[r2SCAN+rVV10] Co₂IrNb₄Se₁₂ in No. 12: cobalt 3d occupation number per atom = 7.8, normalized first moment of the occupied Co 3d projected density of states about E_F = -1.83 eV, iridium 5d occupation number per atom = 7.7, normalized first moment of the occupied Ir 5d projected density of states about E_F = -2.43 eV, niobium 4d occupation number per atom = 4.1, selenium 4p occupation number per atom = 4.3
[r2SCAN+U] RbNp₂Cl₁₁ in No. 72: rubidium 4p occupation number per atom = 6.0, VBM-referenced center of mass of the occupied Rb 4p partial DOS = -9.16 eV, neptunium 6d occupation number per atom = 2.4, neptunium 5f occupation number per atom = 3.7, VBM-referenced center of mass of the occupied Np 5f partial DOS = -1.32 eV, chlorine 3p occupation number per atom = 5.2
[DFT (r2SCAN)] DyMnGa in P-62m: dysprosium 5d occupation number per atom = 2.2, normalized first moment of the occupied Dy 5d projected density of states about E_F = -1.97 eV, manganese 3d occupation number per atom = 5.4, normalized first moment of the occupied Mn 3d projected density of states about E_F = -3.37 eV, gallium 4s occupation number per atom = 1.2, normalized first moment of the occupied Ga 4s projected density of states about E_F = -6.48 eV
[DFT (r2SCAN)] Co₂Ni₆Cu₃ in No. 166: cobalt 3d occupation number per atom = 7.7, normalized first moment of the occupied Co 3d projected density of states about E_F = -3.00 eV, nickel 3d occupation number per atom = 8.8, normalized first moment of the occupied Ni 3d projected density of states about E_F = -2.14 eV, copper 3d occupation number per atom = 9.8, normalized first moment of the occupied Cu 3d projected density of states about E_F = -3.05 eV
[DFT (r2SCAN)] Rh₄Pt₃Zn in No. 12: rhodium 4d occupation number per atom = 8.3, normalized first moment of the occupied Rh 4d projected density of states about E_F = -2.71 eV, platinum 5d occupation number per atom = 8.9, normalized first moment of the occupied Pt 5d projected density of states about E_F = -3.80 eV, zinc 3d occupation number per atom = 10, normalized first moment of the occupied Zn 3d projected density of states about E_F = -7.22 eV
[r2SCAN+rVV10] Na₃VO₂(HIO₆)·5H₂O in No. 2: oxygen 2p occupation number per atom = 5.0, VBM-referenced center of mass of the occupied O 2p partial DOS = -2.43 eV
[r2SCAN+rVV10] LiTlZnTe₂ in No. 12: thallium 6s occupation number per atom = 1.9, VBM-referenced center of mass of the occupied Tl 6s partial DOS = -4.81 eV, thallium 6p occupation number per atom = 1.1, zinc 3d occupation number per atom = 10, VBM-referenced center of mass of the occupied Zn 3d partial DOS = -6.85 eV, tellurium 5s occupation number per atom = 1.8
[r2SCAN+rVV10] K₃SmAc₂S₆ in No. 12: potassium 3p occupation number per atom = 6.0, VBM-referenced center of mass of the occupied K 3p partial DOS = -12.42 eV, samarium 5d occupation number per atom = 1.7, actinium 6d occupation number per atom = 1.8, actinium 5f occupation number per atom = 0.5, VBM-referenced center of mass of the occupied Ac 5f partial DOS = -1.70 eV
[DFT (r2SCAN)] TaPd8Zn2 in C2/m: tantalum 5d occupation number per atom = 3.6, normalized first moment of the occupied Ta 5d projected density of states about E_F = -3.42 eV, palladium 4d occupation number per atom = 9.4, normalized first moment of the occupied Pd 4d projected density of states about E_F = -3.05 eV, zinc 3d occupation number per atom = 10, normalized first moment of the occupied Zn 3d projected density of states about E_F = -7.24 eV
[DFT (r2SCAN)] Ti11Co4Ga9 in Cmmm: gallium 4p occupation number per atom = 2.5, normalized first moment of the occupied Ga 4p projected density of states about E_F = -3.25 eV
[DFT (r2SCAN)] Cr₂CoNi₉ in No. 123: chromium 3d occupation number per atom = 5.2, normalized first moment of the occupied Cr 3d projected density of states about E_F = -2.00 eV, cobalt 3d occupation number per atom = 7.6, normalized first moment of the occupied Co 3d projected density of states about E_F = -3.40 eV, nickel 3d occupation number per atom = 8.8, normalized first moment of the occupied Ni 3d projected density of states about E_F = -2.31 eV
[DFT (r2SCAN)] Ba₂MgAg₃Ga₄ in No. 115: gallium 4p occupation number per atom = 2.7, normalized first moment of the occupied Ga 4p projected density of states about E_F = -1.92 eV
[DFT (r2SCAN)] SrYAgF₆ in No. 163: silver 4d occupation number per atom = 10, VBM-referenced center of mass of the occupied Ag 4d partial DOS = -0.61 eV, yttrium 4d occupation number per atom = 1.0, VBM-referenced center of mass of the occupied Y 4d partial DOS = -4.03 eV, fluorine 2p occupation number per atom = 5.7, VBM-referenced center of mass of the occupied F 2p partial DOS = -3.40 eV
[DFT (r2SCAN)] Sc₄BiPTe₂ in No. 10: phosphorus 3p occupation number per atom = 4.1, normalized first moment of the occupied P 3p projected density of states about E_F = -3.55 eV, tellurium 5s occupation number per atom = 1.7, normalized first moment of the occupied Te 5s projected density of states about E_F = -12.29 eV, tellurium 5p occupation number per atom = 4.7, normalized first moment of the occupied Te 5p projected density of states about E_F = -3.94 eV
[DFT (r2SCAN)] MgSeO₄ (magnesium selenate) in No. 62: selenium 4p occupation number per atom = 1.4, VBM-referenced center of mass of the occupied Se 4p partial DOS = -5.40 eV, oxygen 2p occupation number per atom = 5.0, VBM-referenced center of mass of the occupied O 2p partial DOS = -2.23 eV
[r2SCAN+rVV10] Ba₂CeSnS₆ in No. 14: barium 5p occupation number per atom = 6.0, VBM-referenced center of mass of the occupied Ba 5p partial DOS = -11.69 eV, cerium 5d occupation number per atom = 2.3, cerium 4f occupation number per atom = 1.0, VBM-referenced center of mass of the occupied Ce 4f partial DOS = -0.71 eV, tin 5s occupation number per atom = 1.1